Simulation summary

Li2Mg2TlGaO6 (C2) | r2SCAN+D3(BJ) | lowest ω_opt(Γ) (< 0 if imaginary) 131.0 cm⁻¹ | mean clamped-ion dielectric constant 3.985 | n∞ (orientational average) 1.996
CGe4Si5 (R3m) | r2SCAN meta-GGA | lowest ω_opt(Γ) (< 0 if imaginary) 65.99 cm⁻¹
CoPtCu10 (C2/m) | EAM (force field) | lowest ω_opt(Γ) (< 0 if imaginary) 87.06 cm⁻¹
Al3CuNi2 (P-3m1) | DFT (PBEsol) | lowest ω_opt(Γ) (< 0 if imaginary) 121.3 cm⁻¹